First-principles data

1. LiAc2Pt4Si3 (space group P-4m2, No. 115): r2SCAN meta-GGA 400–700 nm absorption cross section per volume of a sphere in water in the small-particle limit 23 μm²/μm³, 700–1350 nm absorption cross section per volume of a sphere in water in the small-particle limit 7.5 μm²/μm³
2. Mg2PbS3 (space group P-3m1, No. 164), under biaxial strain of -1% in the (0001) plane: DFT (PBEsol) softest optical mode frequency at q = 0 (negative if unstable) 74.95 cm^-1, isotropic average of the lattice thermal conductivity tensor at 300 K 2.753 W/m·K, phonon thermal conductivity perpendicular to the c-axis at 300 K 2.869 W/m·K, c-axis lattice thermal conductivity at 300 K 2.522 W/m·K, κ_l,avg (300 K, no isotope scattering) 2.773 W/m·K